Computed values

We ran r²SCAN+rVV10 on C24H19NO5S (P1) and found that its shear modulus is 6.1 GPa, its Young's modulus is 15.9 GPa, its Poisson ratio is 0.30, its density is 1.50 g/cm³, its hydrostatic bulk modulus is 12.6 GPa and its universal anisotropy index is 1.6.

When Bi3Rh (Im-3, #204) is calculated with DFT-r2SCAN, the shear modulus is 41 GPa and the Young's modulus is 104 GPa.

We ran r²SCAN+rVV10 on FrAcS2 (R-3m) and found that its shear modulus is 20.3 GPa, its Young's modulus is 51.7 GPa, its Poisson ratio is 0.28, its density is 6.02 g/cm³, its hydrostatic bulk modulus is 38.5 GPa and its universal anisotropy index is 0.68.

We ran DFT-r2SCAN on AgPd6W (P4/mmm, #123) and found that its shear modulus is 77.5 GPa, its Young's modulus is 205 GPa, its Poisson ratio is 0.32, its density is 12.7 g/cm³, its hydrostatic bulk modulus is 189 GPa and its universal anisotropy index is 0.40.